r2SCAN+U run on LiMo2O3(OH) (Cm, No. 8) finished: mean atomic volume = 10.5 Å³/atom
vdW-DF2 run on ZrSPo (Pnma, No. 62), [100] axis strained uniaxially by +3% finished: mean atomic volume = 32.5 Å³/atom
GGA-PBEsol run on TaFe2Ga (Fm-3m, No. 225) finished: mean atomic volume = 12.5 Å³/atom
MACE-MPA-0 (machine-learned potential) run on Nb6Cr5Ni (Immm, No. 71), [001] axis strained uniaxially by -1.2% finished: mean atomic volume = 14.9 Å³/atom